First-principles data

formula	symmetry	case	functional	remark	result
Cs3AlAs2	P21/c	-	r2SCAN+rVV10 shifted to the HSE06 gap	-	refractive index at 589 nm in a direction 11° from the a axis 2.50; real part of the refractive index for E ∥ b at 589 nm 2.92; n (λ = 589 nm, E at 20° to c) 3.07
B$_{6}$PAs$_{3}$Sb$_{2}$	P3m1	-	GAM	-	bulk modulus 124 GPa
Ta$_{2}$ZnC	P$\bar{3}$m1	(0001) surface plane	PBEsol	-	specific surface energy 1.26 J m-2
Ca$_{2}$TiVO$_{6}$	P2$_{1}$/m	-	r2SCAN+U	-	maximum sphere-projected spin moment 0.76 μ_B; mean spin splitting ⟨ΔE$_{s}$⟩ of the filled bands (topmost 1 eV) 0.004 eV; splitting between spin-up and spin-down bands averaged over the bottom 1 eV of empty states 0.005 eV; energy of the lowest competing magnetic order relative to the lowest altermagnetic order -0.1 meV per magnetic atom
UOs$_{2}$Si$_{2}$	I4/mmm	-	r2SCAN	-	DOS at E$_{F}$ 0.61 per eV per atom
γ′-Ni3Al	Pm-3m	+2.4% biaxial strain in the (110) plane	SevenNet-l3i5 (machine-learned potential)	without LO-TO splitting	top zone-centre optical mode 319 cm^-1
Ti$_{3}$NiRhIrGa$_{3}$	P$\bar{6}$	-	r2SCAN	-	average imaginary part of the interband relative permittivity (800–2500 nm) 32
Bi$_{3}$CuS$_{5}$	C2/m	negative charge carriers (e⁻)	HSE06 with spin–orbit coupling	-	peak thermoelectric power factor per relaxation time at 300 K 5.1 ×10¹⁰ W/(m K² s); peak thermoelectric power factor per relaxation time at 600 K 8.9 ×10¹⁰ W/(m K² s); peak thermoelectric power factor per relaxation time at 900 K 12 ×10¹⁰ W/(m K² s)
BaCuMnSe3	Cmcm	(110) surface, 3.8 Å film	PBEsol	-	max. atomic spin moment m$_{s}$ 3.745 μ_B
NbPd$_{3}$In$_{2}$	P4/mmm	-	r2SCAN	-	elastic modulus c$_{11}$ 200 GPa; elastic modulus c$_{12}$ 124 GPa; elastic modulus c$_{13}$ 137 GPa; elastic modulus c$_{33}$ 195 GPa; elastic modulus c$_{44}$ 73.7 GPa; elastic modulus c$_{66}$ 46.4 GPa
Sr$_{2}$Pb	Pnma	-	HSE06 with spin–orbit coupling	-	intrinsic electrical conductivity in the a direction divided by the relaxation time at 300 K 0.12 ×10¹⁸ per Ω m s; intrinsic electrical conductivity in the a direction divided by the relaxation time at 600 K 0.94 ×10¹⁸ per Ω m s; intrinsic electrical conductivity in the a direction divided by the relaxation time at 900 K 2.0 ×10¹⁸ per Ω m s; intrinsic electrical conductivity in the b direction divided by the relaxation time at 600 K 0.51 ×10¹⁸ per Ω m s; intrinsic electrical conductivity in the b direction divided by the relaxation time at 900 K 1.5 ×10¹⁸ per Ω m s
MgCdSn2P4	I-4	temperature: 300	PBEsol	-	phonon thermal conductivity κ$_{ph}$ in the best heat-conducting direction at 300 K (Boltzmann transport, PBEsol functional) 12.72 W/m-K; κ$_{l}$,avg (300 K, isotopically pure, BTE, PBEsol) 13.32 W/m-K; relative contribution of four-phonon processes to the scattering of heat-carrying modes at 300 K, from the Boltzmann transport equation with the PBEsol functional 16.5 %; thermal-conductivity-weighted median phonon mean free path Λ$_{50}$ at 300 K (Boltzmann transport, PBEsol) 297.9 nm; PBEsol lattice thermal conductivity κ$_{a}$ at T = 300 K from the Peierls–Boltzmann equation 12.72 W/m-K; BTE-calculated LTC parallel to the b axis at 300 K using the PBEsol functional 12.72 W/m-K